1. C12H23N2P [Cmc21]: r2SCAN with spin–orbit coupling r²SCAN energy gap with spin-orbit interaction 3.80 eV
2. ILuO6Sr [P-31c]: r2SCAN with spin–orbit coupling r²SCAN energy gap with spin-orbit interaction 3.09 eV
3. cesium copper niobium selenide Cs2CuNbSe4 [Fddd]: r2SCAN with spin–orbit coupling r²SCAN energy gap with spin-orbit interaction 1.86 eV
4. C22H24N4O8 [P-1]: r2SCAN with spin–orbit coupling r²SCAN energy gap with spin-orbit interaction 1.43 eV
5. Rb2HAsO4·2H2O [P21/c]: r2SCAN with spin–orbit coupling r²SCAN energy gap with spin-orbit interaction 4.89 eV
6. B2BeCaO5 [P21/c]: r2SCAN with spin–orbit coupling r²SCAN energy gap with spin-orbit interaction 6.51 eV
7. Cs5OSb [Immm]: r2SCAN with spin–orbit coupling r²SCAN energy gap with spin-orbit interaction 0.70 eV
8. CuAsTeSe [R3m]: r2SCAN with spin–orbit coupling r²SCAN energy gap with spin-orbit interaction 0.27 eV
9. cesium thallium calcium chloride CsTlCaCl6 [P312]: r2SCAN with spin–orbit coupling r²SCAN energy gap with spin-orbit interaction 3.02 eV
10. HRbS [P21/m]: r2SCAN with spin–orbit coupling r²SCAN energy gap with spin-orbit interaction 3.73 eV
11. francium magnesium hydride Fr2MgH4 [I4/mmm]: r2SCAN with spin–orbit coupling r²SCAN energy gap with spin-orbit interaction 3.24 eV
12. silver gold oxide Ag3AuO2 [R-3m]: r2SCAN with spin–orbit coupling r²SCAN energy gap with spin-orbit interaction 0.73 eV
13. FrLiMoO4 [F-43m]: r2SCAN with spin–orbit coupling r²SCAN energy gap with spin-orbit interaction 4.89 eV
14. cesium copper titanium sulfide CsCu3TiS4 [P21/m]: r2SCAN with spin–orbit coupling r²SCAN energy gap with spin-orbit interaction 1.70 eV
15. B2CaGeO6 [R-3]: r2SCAN with spin–orbit coupling r²SCAN energy gap with spin-orbit interaction 5.50 eV
16. barium yttrium bromide BaYBr5 [C2/c]: r2SCAN with spin–orbit coupling r²SCAN energy gap with spin-orbit interaction 3.82 eV